CuFe(PO4)2 (space group P21/m) | r2SCAN+U | energy offset ΔE to the next same-spin valence band 0.00 eV
Nb2RhPd (space group P4/mmm) | DFT (r2SCAN) | imaginary part of the dielectric constant due to interband transitions at 0.5 eV 59 | imaginary part of the dielectric constant due to interband transitions at 0.75 eV 36 | imaginary part of the dielectric constant due to interband transitions at 1 eV 37 | imaginary part of the dielectric constant due to interband transitions at 1.25 eV 52 | imaginary part of the dielectric constant due to interband transitions at 1.5 eV 47 | imaginary part of the dielectric constant due to interband transitions at 2 eV 28
Sr2AuGa5 (space group Cmcm) | DFT (r2SCAN) | volume per atom 22.2 A^3/atom
LiTlS (space group P4/nmm), Pb(Tl) defect, at the defect's most favorable μ limit | r2SCAN+rVV10 with HSE06 band edges | ΔHf (EF = E_VBM + Eg/2) 0.02 eV
Li5NiMn2O8 (space group C2/m) | r2SCAN+U | hole effective mass mh* at 13° from [001] 1.3 m₀ | hole effective mass along the b axis 1.3 m₀ | hole eff. mass (13° from bc-plane normal) 2.9 m₀
Ni2CuSn2 (space group P3m1), with the lattice vectors of Ni2AuSn2 | DFT-LDA | electronic density of states near the Fermi level (within about 0.2 eV) 0.383 states/eV per atom
Ti4AuIn3 (space group P4/mmm) | RPA@r2SCAN | formation energy -0.26 eV/atom
LuHBrI (space group P3m1) | HSE06+D3 | theoretical density 6.635 g/cm3 | mean nearest-neighbor separation 2.586 Å | a 3.832 Å | cell length c 30.13 Å
PrAuGe (space group P63mc), electron transport | hybrid DFT (HSE06) | max. power factor/τ (T = 300 K) 3.2 ×10¹⁰ W/(m K² s) | max. power factor/τ (T = 600 K) 9.8 ×10¹⁰ W/(m K² s) | max. power factor/τ (T = 900 K) 12 ×10¹⁰ W/(m K² s)
C49-TiSi2 deposited on O-terminated diamond(001) | DFT (r2SCAN) | interface energy per unit area -5.12 J/m2
Cu2ZnSiTe2S2 (space group C2), Li(Zn) defect | hybrid DFT (HSE06) | trap level Et − Ev (0/-) 0.08 eV | trap depth Ec − Et (0/-) 1.70 eV
Tl2Ag2ThTe4 (space group C2/m) | r2SCAN+rVV10 | hole effective mass along the b axis 0.55 m₀ | hole effective mass mh* at 17° to the [10−1] axis 1.8 m₀ | hole effective mass mh* at 20° to the [101] axis 3.0 m₀
YNi4Au8 (space group I4/mmm) | DFT (r2SCAN) | nearest-neighbour bond length d(Ni–Au) 2.61 Å | nearest-neighbour bond length d(Y–Au) 2.97 Å
InAl4Sb5 (space group Imm2), C(Sb) defect, Wyckoff position 4d (0, 0.3, 0.25), growth conditions most favorable for the defect | r2SCAN+rVV10 with HSE06 band edges | ΔEf(q = 0) with the Fermi energy at the VBM 2.21 eV | ΔEf(q = -1) with the Fermi energy at the VBM 2.24 eV
LaY2Ni4Al2 (space group C2/m) | DFT (r2SCAN) | shear modulus 33.2 GPa | elastic modulus (E) 89.1 GPa | Poisson's ratio (μ) 0.34 | theoretical density 6.01 g/cm3 | bulk modulus (K) 94.9 GPa | universal anisotropy factor AU 1.0
In0.622Al0.378Sb (space group F-43m), random alloy | hybrid DFT (HSE06) | computed Eg 1.05 eV